Calculated properties

DFT-r2SCAN gives monoclinic Ga₂Cd₄AgCuSe₈ in Pm, #6 a unit cell volume of 417.1 Å³, a number of formula units Z of 1 and a volume per atom of 26.07 Å³.
PET-MAD-S 1.6 (machine-learned potential) gives wurtzite magnesium selenide in P6₃mc, #186 a unit-cell volume of 105.5 Å³ and a number of atoms in the cell of 4.
MACE-MPA-0 (machine-learned potential) predicts that trigonal GeSi₁₁ in P3m1, #156 has a volume of the conventional unit cell (Z = 1) of 247.7 Å³ and a volume per atom of 20.65 Å³.
DFT-PBEsol gives tetragonal Pt₅ScSi in P4/mmm, #123 a volume of the unit cell of 107.8 Å³, a number of formula units Z of 1 and a volume per atom of 15.40 Å³.
optB86b-vdW predicts that PbS2O6F2 in P-3 has a unit cell volume (Z = 1) of 165.1 Å³ and a volume per atom of 15.01 Å³.
Stillinger-Weber (force field) gives rhombohedral ordered Cd₀.₂₅Hg₀.₇₅S in R3m, #160 a volume of the conventional unit cell (hexagonal axes, 24 atoms) of 601.4 Å³ and a volume per atom of 25.06 Å³.
r2SCAN+rVV10 gives trigonal RhSF in P3m1, #156 a unit cell volume (Z = 1) of 44.79 Å³ and a volume per atom of 14.93 Å³.
DFT-r2SCAN gives La2Sc2Ga2O in I4/mmm a unit cell volume (14 atoms) of 315.4 Å³.
DFT (LDA) predicts that cubic rhodium triantimonide (RhSb₃) in Im-3, #204 has a volume of the conventional unit cell of 778.7 Å³ and a number of atoms in the cell of 32.
DFT-r2SCAN predicts that cubic GaLiGe in F-43m, #216 has a volume of the conventional unit cell of 210.8 Å³ and a number of formula units Z of 4.
DFT-r2SCAN gives monoclinic NiK₂IO₆ in C2/m, #12 a unit cell volume of 308.6 Å³ and a number of formula units Z of 2.
PET-OMat-S (machine-learned potential) gives monoclinic Au₅Rh in C2/m, #12 a unit cell volume (12 atoms) of 207.2 Å³ and a volume per atom of 17.27 Å³.